* MgB<sub>9</sub>N (space group R-3m), B–Mg exchange defect, charge: 0: DFT-r2SCAN (remark: ends as another defect, in which an exchanged atom lies far from the site that it was given) swap energy ΔE<sub>swap</sub> for two nearby atoms 7.63 eV
* CaNi4O8 (space group R-3m), Ca and Ni on each other's sites, charge: 0: r2SCAN+U swap energy ΔE<sub>swap</sub> for two nearby atoms 2.62 eV
* Mo3Al8 (space group C2/m), Al and Mo on each other's sites, charge: 0: DFT-r2SCAN swap energy ΔE<sub>swap</sub> for two nearby atoms 2.45 eV
* TiPd<sub>2</sub> (space group I4/mmm), Pd–Ti exchange defect, charge: 0: DFT-r2SCAN swap energy ΔE<sub>swap</sub> for two nearby atoms 1.31 eV
* Mo<sub>2</sub>SbS<sub>2</sub> (space group P2<sub>1</sub>/m), Mo–Sb exchange defect, charge: 0: DFT-r2SCAN swap energy ΔE<sub>swap</sub> for two nearby atoms 5.46 eV
* Ga2AlSb3 (space group I-4m2), Al and Ga on each other's sites, charge: 0: r2SCAN+rVV10 swap energy ΔE<sub>swap</sub> for two nearby atoms 0.00 eV
* distorted perovskite strontium hafnium sulfide, Hf–Sr exchange defect, charge: 0: DFT-r2SCAN swap energy ΔE<sub>swap</sub> for two nearby atoms 2.64 eV
* aluminium tetraoxycarbide (Al<sub>4</sub>CO<sub>4</sub>) (space group Cmc2<sub>1</sub>), C–O exchange defect, charge: 0: DFT-r2SCAN swap energy ΔE<sub>swap</sub> for two nearby atoms 3.80 eV
* Na<sub>6</sub>WP<sub>4</sub> (space group P6<sub>3</sub>mc), Na–W exchange defect, charge: 0: DFT-r2SCAN swap energy ΔE<sub>swap</sub> for two nearby atoms 4.09 eV
* Ba<sub>2</sub>BiInSe<sub>5</sub> (space group Cmc2<sub>1</sub>), Bi–In exchange defect, charge: 0: r2SCAN+rVV10 swap energy ΔE<sub>swap</sub> for two nearby atoms 0.89 eV
* MnP-type zirconium monotelluride (space group Pnma), Te–Zr exchange defect, charge: 0: DFT-r2SCAN swap energy ΔE<sub>swap</sub> for two nearby atoms 6.15 eV
* Sn5O6 (space group P21/c), O and Sn on each other's sites, charge: 0: r2SCAN+rVV10 (remark: ends as another defect, in which an exchanged atom lies far from the site that it was given) swap energy ΔE<sub>swap</sub> for two nearby atoms 6.66 eV